Compound, Space group, System, Theory, Remark, Result
3C-SiC, F-43m, O on C's site next to a vacancy of Si, HSE06, -, transition level above valence band (+1/0) 1.15 eV; transition level below conduction band (+1/0) 1.07 eV; transition level above valence band (0/-1) 2.17 eV; transition level below conduction band (0/-1) 0.05 eV
pyrochlore Y2Ge2O7, Fd-3m, native yttrium interstitial, HSE06, further charges may be stable, transition level above valence band (+3/+2) 3.12 eV; transition level below conduction band (+3/+2) 2.07 eV; transition level above valence band (+2/+1) 3.69 eV; transition level below conduction band (+2/+1) 1.50 eV; transition level above valence band (+1/0) 5.17 eV; transition level below conduction band (+1/0) 0.02 eV
BaCaGa4O8, Imm2, substitutional lithium impurity at the calcium site, HSE06, -, transition level above valence band (+1/-1) 1.39 eV; transition level below conduction band (+1/-1) 3.53 eV
MgGeTe2, R-3m, substitutional arsenic impurity at the germanium site, r²SCAN+rVV10 with HSE06 band edges, -, transition level above valence band (+1/-1) 0.43 eV; transition level below conduction band (+1/-1) 0.19 eV
BeCdSi2P4, I-4, substitutional oxygen impurity at the phosphorus site, r²SCAN with HSE06 band edges, further charges may be stable, transition level above valence band (+1/-1) 1.15 eV; transition level below conduction band (+1/-1) 0.90 eV
chalcopyrite BeSnP2, -, substitutional aluminum impurity at the tin site, r²SCAN with HSE06 band edges, -, transition level above valence band (0/-1) 0.04 eV; transition level below conduction band (0/-1) 1.60 eV
CdZn4Te4S, Imm2, "Al on Zn's site, site 4d at 0 0.41 0.05", HSE06, -, transition level above valence band (+1/0) 1.99 eV; transition level below conduction band (+1/0) 0.02 eV
Ba4Ti3O10, Fmm2, "substitutional iron impurity at the titanium site, Wyckoff site 8c, atomic coordinates 0, 0.14, 0.49", r²SCAN with HSE06 band edges, -, transition level above valence band (+1/0) 1.32 eV; transition level below conduction band (+1/0) 2.52 eV; transition level above valence band (0/-1) 1.52 eV; transition level below conduction band (0/-1) 2.32 eV; transition level above valence band (-1/-2) 3.08 eV
bytízite (Cu3SbSe3), -, hydrogen interstitial defect, DD-RSH-CAM, -, transition level above valence band (+1/-1) 0.60 eV; transition level below conduction band (+1/-1) 0.99 eV
Bi3InMo2O12, C2/c, "vacant bismuth site, Wyckoff 4e, x = 0, y = 0.16, z = 0.25", HSE06, -, transition level above valence band (+2/+1) 0.18 eV; transition level below conduction band (+2/+1) 3.78 eV; transition level above valence band (+1/0) 1.33 eV; transition level below conduction band (+1/0) 2.63 eV
amorphous titanium-oxygen (33.3 at.% Ti and 66.7 at.% O), -, "substitutional lanthanum impurity at the titanium site, averaged over sites", r2SCAN, the same calculation in HSE06 failed its lab check; a learned potential made the glass, transition level above valence band (0/-1) 0.40 eV
MgCd3Se4, P-43m, vacant selenium site, DD-RSH-CAM, -, transition level above valence band (+2/0) 1.74 eV; transition level below conduction band (+2/0) 0.89 eV
hafnon (HfSiO4), -, defect pair of a substitutional yttrium impurity at the hafnium site and a substitutional titanium impurity at the hafnium site, PBE0, -, transition level above valence band (+1/0) 0.81 eV; transition level above valence band (0/-1) 0.87 eV; transition level above valence band (-1/-2) 4.52 eV; transition level above valence band (-2/-3) 7.10 eV
AlN, -, arsenic interstitial defect, HSE06, -, transition level above valence band (+3/+2) 2.09 eV; transition level below conduction band (+3/+2) 3.51 eV; transition level above valence band (0/-1) 3.37 eV; transition level below conduction band (0/-1) 2.23 eV
GaAl3N4, P-43m, nitrogen antisite on the gallium site, HSE06, -, transition level above valence band (+2/+1) 1.35 eV; transition level below conduction band (+2/+1) 3.28 eV; transition level above valence band (+1/0) 2.11 eV; transition level below conduction band (+1/0) 2.52 eV; transition level above valence band (0/-1) 2.98 eV; transition level below conduction band (0/-1) 1.65 eV
Ca3Al3NbSi2O14, P321, Mg on Al's site, r²SCAN with HSE06 band edges, -, transition level above valence band (0/-1) 1.43 eV; transition level below conduction band (0/-1) 4.17 eV
Ba3Si2As4, C2/c, "Te on As's site, site 8f at 0.24 0.43 0.25", HSE06, -, transition level above valence band (+1/0) 1.31 eV; transition level below conduction band (+1/0) 0.02 eV
Cu2MoSe4, P-42m, native selenium interstitial, HSE06, -, transition level above valence band (+1/0) 0.39 eV; transition level below conduction band (+1/0) 0.96 eV
Mg2BrCl3, R-3m, vacant chlorine site, DD-RSH-CAM, further charges may be stable, transition level above valence band (+1/0) 5.82 eV; transition level below conduction band (+1/0) 2.60 eV; transition level above valence band (0/-1) 6.17 eV; transition level below conduction band (0/-1) 2.24 eV
Ba2CaTe3, P-3m1, "N on Te's site, site 2d at 1/3 2/3 0.86", HSE06, -, transition level above valence band (+2/+1) 0.67 eV; transition level below conduction band (+2/+1) 1.51 eV; transition level above valence band (+1/0) 0.78 eV; transition level below conduction band (+1/0) 1.40 eV; transition level above valence band (0/-1) 1.13 eV; transition level below conduction band (0/-1) 1.05 eV
La3AlO6, Cmc21, "Zr on La's site, site 8b at 0.19 0.39 0.04", HSE06, further charges may be stable, transition level above valence band (+1/-1) 5.01 eV; transition level below conduction band (+1/-1) 0.79 eV
CdS, P63mc, "vacant cadmium site, Wyckoff position 2b at (1/3, 2/3, 0.83)", HSE06, -, transition level above valence band (+2/0) 0.81 eV; transition level below conduction band (+2/0) 1.36 eV; transition level above valence band (0/-2) 1.08 eV; transition level below conduction band (0/-2) 1.09 eV
zinc-blende AlAs, F-43m, interstitial As, HSE06, further charges may be stable, transition level above valence band (+3/+1) 0.14 eV; transition level below conduction band (+3/+1) 1.96 eV; transition level above valence band (+1/-1) 1.11 eV; transition level below conduction band (+1/-1) 0.98 eV
WSb2O6, P-1, "substitutional fluorine impurity at the oxygen site, 2i site at (0.27, 0.4, 0.81)", r²SCAN with HSE06 band edges, further charges may be stable, transition level above valence band (+1/0) 2.43 eV; transition level below conduction band (+1/0) 0.01 eV
PtGeSe, Pca21, hydrogen interstitial defect, HSE06, -, transition level above valence band (+1/0) 0.85 eV; transition level below conduction band (+1/0) 0.00 eV
CuAlP2Se6, R3, "P vacancy, site 3a at 0 0 0.78", r²SCAN+rVV10 with HSE06 band edges, -, transition level above valence band (-2/-3) 2.26 eV; transition level below conduction band (-2/-3) 0.00 eV
Cd2TeSe, I-42d, hydrogen interstitial defect, r²SCAN+rVV10 with HSE06 band edges, -, transition level above valence band (+1/-1) 1.25 eV; transition level below conduction band (+1/-1) 0.22 eV
La2Zr2O7, Fd-3m, La on Zr's site, HSE06, -, transition level above valence band (+3/+2) 0.30 eV; transition level below conduction band (+3/+2) 5.31 eV; transition level above valence band (-1/-2) 4.91 eV; transition level below conduction band (-1/-2) 0.69 eV
ScOCl, Pmmn, Se on Cl's site, r²SCAN+rVV10 with HSE06 band edges, further charges may be stable, transition level above valence band (+1/0) 1.86 eV; transition level below conduction band (+1/0) 4.14 eV; transition level above valence band (0/-1) 3.00 eV; transition level below conduction band (0/-1) 3.00 eV
anorpiment (As2S3), P-1, "F on S's site, site 2i at 0.31 0.78 0.62", HSE06, -, transition level above valence band (+1/0) 0.96 eV; transition level below conduction band (+1/0) 1.68 eV; transition level above valence band (0/-1) 1.40 eV; transition level below conduction band (0/-1) 1.23 eV
TlCd(NO2)3, R3, "vacant oxygen site, crystallographic site 9b, atomic coordinates (0.11, 0.38, 0.43)", r²SCAN with HSE06 band edges, -, transition level above valence band (+2/+1) 0.11 eV; transition level below conduction band (+2/+1) 3.75 eV; transition level above valence band (+1/0) 1.68 eV; transition level below conduction band (+1/0) 2.17 eV; transition level above valence band (0/-1) 3.21 eV; transition level below conduction band (0/-1) 0.64 eV
HfTiO4, P2/c, hydrogen interstitial defect, HSE06, -, transition level above valence band (+1/0) 3.97 eV; transition level below conduction band (+1/0) 0.86 eV; transition level above valence band (0/-1) 4.22 eV; transition level below conduction band (0/-1) 0.61 eV